SOGGA11 predicts that HfCr₅Ga₂ (space group P-4m2, no. 115) has a unit cell volume (Z = 1) of 112.9 Å³.

r2SCAN meta-GGA predicts that MgTi₄N₄ (space group I4/m, no. 87) has a unit cell volume (18 atoms) of 192.2 Å³ and a volume per atom of 10.68 Å³.

r2SCAN+U gives Sc₇V₉O₂₄ (space group P1, no. 1) a volume of the unit cell of 442.0 Å³, a number of atoms in the cell of 40 and a volume per atom of 11.05 Å³.

WC predicts that LaZn₃Al (space group I4mm, no. 107) has a unit cell volume of 190.0 Å³ and a number of formula units Z of 2.

Stillinger-Weber (force field) gives CdZnTe₂ (space group Cm, no. 8) a unit cell volume (16 atoms) of 496.7 Å³.

DFT-LDA gives CdIn₂GeO₆ (space group P-6m2, no. 187) a unit cell volume (Z = 1) of 126.8 Å³.

PET-OMat-S (machine-learned potential) gives Fe₄Ni (space group C2/m, no. 12) a cell volume (Z = 2) of 115.0 Å³.

DFT (PBE) predicts that Cd₃ZnTe₂Se₂ (space group Cmm2, no. 35) has a volume of the unit cell of 499.5 Å³ and a number of atoms in the cell of 16.

DFT-LDA gives TiAs (space group F-43m) a volume of the unit cell (Z = 4) of 179.4 Å³.

DFT (PBEsol) predicts that SnPbSSe (space group R3m, no. 160) has a unit-cell volume (hexagonal axes, Z = 3) of 310.6 Å³ and a volume per atom of 25.88 Å³.

PET-MAD-S 1.6 (machine-learned potential) gives ZrNH (space group P4/nmm, no. 129) a unit cell volume (6 atoms) of 70.77 Å³ and a volume per atom of 11.80 Å³.

r2SCAN meta-GGA gives NiS2 (space group P-4m2) a unit cell volume of 56.70 Å³ and a number of atoms in the cell of 3.

SevenNet-l3i5 (machine-learned potential) predicts that YRu3GaBi (space group P-6m2) has a unit cell volume of 115.3 Å³, a number of atoms in the cell of 6 and a volume per atom of 19.22 Å³.

r2SCAN meta-GGA predicts that W2C3 (space group Imm2) has a unit cell volume (10 atoms) of 114.8 Å³ and a volume per atom of 11.48 Å³.

r2SCAN meta-GGA gives Fe6Ge2B (space group P-62m) a unit cell volume of 102.4 Å³ and a number of atoms in the cell of 9.

r2SCAN+rVV10 predicts that CsNaSe (space group P63/mmc) has a conventional cell volume (6 atoms) of 208.6 Å³.

r2SCAN+rVV10 gives zinc hydroxide (space group Cmc2₁, no. 36) a cell volume of 161.8 Å³, a number of formula units Z of 4 and a volume per atom of 8.090 Å³.

r2SCAN+rVV10 predicts that FrBiHgTe₃ (space group Cmcm, no. 63) has a unit cell volume of 914.6 Å³ and a number of atoms in the cell of 24.

r2SCAN meta-GGA gives Mn2FeO4 (space group C2/c) a unit-cell volume of 305.8 Å³ and a number of atoms in the cell of 28.

r2SCAN meta-GGA gives LiSrBrCl₂ (space group P6₃/mmc, no. 194) a cell volume V of 276.6 Å³ and a number of atoms in the cell of 10.

r2SCAN meta-GGA gives Sc₂CoZn (space group P4/mmm, no. 123) a unit cell volume (4 atoms) of 68.56 Å³ and a volume per atom of 17.14 Å³.

r2SCAN meta-GGA predicts that Sc3Al5O12 (space group Ia-3d) has a cell volume V (Z = 8) of 1589 Å³.

PET-OMAD-S (machine-learned potential) gives BaSn₂S₃ (space group I4/mmm, no. 139) a cell volume V of 321.8 Å³ and a number of atoms in the cell of 12.

SevenNet-0 (machine-learned potential) predicts that BeLu₂P₂S (space group P-6m2, no. 187) has a unit cell volume of 140.7 Å³, a number of atoms in the cell of 6 and a volume per atom of 23.45 Å³.

DFT (PBE) gives GdIr₂Sn (space group Fm-3m, no. 225) a unit cell volume of 303.8 Å³ and a number of formula units Z of 4.

r2SCAN meta-GGA predicts that monoclinic cobalt metavanadate has a volume of the conventional unit cell (18 atoms) of 201.4 Å³.

SevenNet-l3i5 (machine-learned potential) predicts that CaPbHf2O6 (space group Imm2) has a cell volume of 272.8 Å³, a number of atoms in the cell of 20 and a volume per atom of 13.64 Å³.

r2SCAN meta-GGA gives Fe₄Rh₅Pt (space group P4/mmm, no. 123) a volume of the conventional unit cell of 137.2 Å³ and a number of formula units Z of 1.

PET-OMAD-S (machine-learned potential) gives SrGa4 (space group Fmmm) a volume of the conventional unit cell (Z = 4) of 410.9 Å³.

HISS+SOC predicts that TiPtGe (space group P2₁/m, no. 11) has a conventional cell volume of 91.67 Å³ and a number of atoms in the cell of 6.

r2SCAN meta-GGA gives AlSiGe₂C₃N (space group Pm, no. 6) a unit cell volume of 89.79 Å³ and a number of atoms in the cell of 8.

MACE-MPA-0+D3(BJ) (machine-learned potential) gives Cs₂BiSbO₄ (space group C2, no. 5) (remark: doubtful: it relaxed to a cell whose proportions differ from the given one's by over 8%) a cell volume of 378.3 Å³ and a number of formula units Z of 2.